DFT results

| crystal | symmetry | theory | remark | result |
|---|---|---|---|---|
| trigonal Hg₄SSe₃ | P3m1, trigonal | PET-OMAD-S (machine-learned potential) | - | unit cell volume (8 atoms) 223.3 Å³ |
| trigonal CdMgTe₆Zn₄ | P3m1, trigonal | PET-OMAD-S (machine-learned potential) | - | unit cell volume 358.6 Å³; number of atoms in the cell 12; volume per atom 29.88 Å³ |
| trigonal CdHg₂Te₃ | P3m1, trigonal | PBEsol | - | unit cell volume 206.9 Å³; number of formula units Z 1; volume per atom 34.48 Å³ |
| hexagonal O₃SrV | P6₃/mmc, hexagonal | r2SCAN | - | unit cell volume (Z = 4) 239.0 Å³; volume per atom 11.95 Å³ |
| monoclinic Cu₂PS₆Sb | Cm, monoclinic | PBEsol | - | unit cell volume 443.7 Å³; number of formula units Z 2 |
| HfNb2TaN4 | P3m1 | PET-OMat-S (machine-learned potential) | - | unit cell volume (Z = 1) 88.31 Å³ |
| trigonal Hf₂S₅TeW | P3m1, trigonal | r2SCAN+rVV10 | - | unit cell volume 197.2 Å³; number of formula units Z 1 |
| cubic Mg₆NZn₂ | Fm3̄m, cubic | HSE06 | - | unit cell volume 638.5 Å³; number of atoms in the cell 36 |
| Co3Ru | I4/mmm | r2SCAN | - | unit cell volume (Z = 2) 95.04 Å³ |
| lanthanum orthoferrite (FeLaO₃) | - | BEEF-vdW | - | unit cell volume (Z = 4) 251.6 Å³; volume per atom 12.58 Å³ |
| Sc2PtAg | P4/mmm | PBEsol | - | unit cell volume 73.04 Å³; number of atoms in the cell 4 |
| tetragonal NiO₄Ta | I4̄m2, tetragonal | r2SCAN | doubtful: a missing or small moment may come from starting with too little spin, or none | unit cell volume (Z = 2) 137.2 Å³ |
| BaScAgS2Te | Cmcm | r2SCAN | - | unit cell volume 644.4 Å³; number of formula units Z 4; volume per atom 26.85 Å³ |
| InAl4P4N | R3m | GFN1-xTB (tight binding) | - | unit cell volume (hexagonal axes, Z = 3) 624.6 Å³ |
| RbGeCl3 | P-3m1 | r2SCAN+rVV10 | - | unit cell volume (10 atoms) 314.2 Å³ |
| rhombohedral B₂GaO₆Y | R3̄, rhombohedral | PBEsol | - | unit cell volume (hexagonal axes) 302.8 Å³; number of atoms in the cell 30 |
| orthorhombic Rh₃Sn₅Y₂ | Cmc2₁, orthorhombic | PBE | - | unit cell volume 856.8 Å³; number of formula units Z 4; volume per atom 21.42 Å³ |
| Ca2Au4Ga3Al | P-4m2 | r2SCAN | - | unit cell volume 202.0 Å³; number of formula units Z 1 |
| tetragonal AgCuMg₄ | P4/mmm, tetragonal | HSE06 | - | unit cell volume 113.0 Å³; number of formula units Z 1 |
| rhombohedral Hf₃S₆Se₂Ti | R3̄m, rhombohedral | r2SCAN | - | unit cell volume (hexagonal axes, 36 atoms) 824.4 Å³ |
| orthorhombic AuNb₆Ta₅ | Immm, orthorhombic | r2SCAN | - | unit cell volume (Z = 2) 429.8 Å³; volume per atom 17.91 Å³ |
| orthorhombic AgCo₂NiRh₂ | Amm2, orthorhombic | SevenNet-0 (machine-learned potential) | - | unit cell volume (12 atoms) 161.1 Å³ |
| monoclinic Be₃Hg₂Se₃Te₂ | Cm, monoclinic | rSCAN | - | unit cell volume 473.7 Å³; number of atoms in the cell 20 |
| cubic NbV₄Zr | F4̄3m, cubic | HSE12s | - | unit cell volume 369.5 Å³; number of atoms in the cell 24 |
| orthorhombic As₂Ga₃P | Cmc2₁, orthorhombic | PET-OMat-S (machine-learned potential) | - | unit cell volume (24 atoms) 546.3 Å³ |
| tetragonal CoFe₅Ni₂Pd₂ | P4/mmm, tetragonal | r2SCAN | - | unit cell volume (10 atoms) 123.3 Å³ |
| Pb3CdS2Se2 | R-3m | PBEsol | - | unit cell volume (hexagonal axes, Z = 3) 608.2 Å³ |
| orthorhombic CuNbZn | Cmcm, orthorhombic | BEEF-vdW | - | unit cell volume (12 atoms) 180.4 Å³ |
| cubic IrNi | Pm3̄m, cubic | HSE06 | - | unit cell volume (Z = 1) 24.29 Å³; volume per atom 12.14 Å³ |
| Nb3Ru4Al8 | Fm-3m | r2SCAN | - | unit cell volume 1796 Å³; number of atoms in the cell 120 |
| tetragonal Lu₂O₅Sr₂ | P4/mmm, tetragonal | HISS+SOC | - | unit cell volume 143.5 Å³; number of formula units Z 1 |
| tetragonal La₃PTe₂ | I4/mmm, tetragonal | MACE-MPA-0 (machine-learned potential) | - | unit cell volume 381.3 Å³; number of formula units Z 2 |